Simulation summary

Ag6Sn (space group R-3m)
functional: PET-OMat-S (machine-learned potential)
unit cell volume (hexagonal axes): 395.0 Å³
number of formula units Z: 3

monoclinic MoYCa2O6 (space group P2_1/c)
functional: r2SCAN+U
cell volume V (20 atoms): 258.8 Å³

Ga4NP3 (space group Amm2)
functional: r2SCAN meta-GGA
conventional cell volume: 285.7 Å³
number of atoms in the cell: 16
volume per atom: 17.86 Å³

orthorhombic AuCOBr (space group Pmmn)
functional: HSE06+D3
cell volume (Z = 2): 217.1 Å³

rhombohedral W6CaO12 (space group R-3)
functional: r2SCAN meta-GGA
cell volume V (hexagonal axes, 57 atoms): 715.4 Å³

tetragonal Zn4CaSe5 (space group I-4m2)
functional: r2SCAN+rVV10
unit-cell volume: 490.6 Å³
number of formula units Z: 2

monoclinic Mn2MoSi (space group C2/m)
functional: DFT (PBEsol)
unit-cell volume (8 atoms): 93.92 Å³

trigonal Si5Sn (space group P3m1)
functional: DFT (PBEsol)
volume of the unit cell: 133.0 Å³
number of atoms in the cell: 6

hexagonal GaScMg (space group P6_3/mmc)
functional: r2SCAN+D3(BJ)-ATM
unit cell volume: 113.4 Å³
number of atoms in the cell: 6

Sr10Co2Fe3Mo5O30 (space group P-1)
functional: r2SCAN+U
volume of the conventional unit cell (Z = 1): 622.5 Å³
volume per atom: 12.45 Å³

wurtzite MgS (space group P6_3mc)
functional: DFT (PBE)
cell volume V: 92.15 Å³
number of atoms in the cell: 4

tetragonal Pt2MnSc (space group I4/mmm)
functional: DFT (PBEsol)
cell volume V: 124.4 Å³
number of formula units Z: 2